compound & symmetry & system & method & remark & result \\
\hline
Li$_{5}$Zr$_{3}$S$_{8}$ & R$\bar{3}$m & - & r²SCAN & - & volume 17.8 Å³ per atom \\
ordered Ga$_{0.5}$Al$_{0.5}$As$_{0.75}$Sb$_{0.25}$ & Amm2 & - & r²SCAN & - & formation energy -0.44 eV per atom \\
ordered CdSnAs$_{0.5}$Sb$_{1.5}$ & C2 & (100) plane strained biaxially by -0.75% & mBJ & doubtful: the gap is so narrow that the bands may be crossed or inverted & calculated smallest direct gap 0.115 eV \\
Zr$_{0.6}$La$_{0.4}$O$_{1.8}$ glass & - & - & r2SCAN+rVV10 & a learned potential made the glass & density 5.763 g/cm³; Young's modulus 106 GPa; mean coordination of the cations 6.49; mean bond length 2.283 Å; formation energy -3.71 eV/atom \\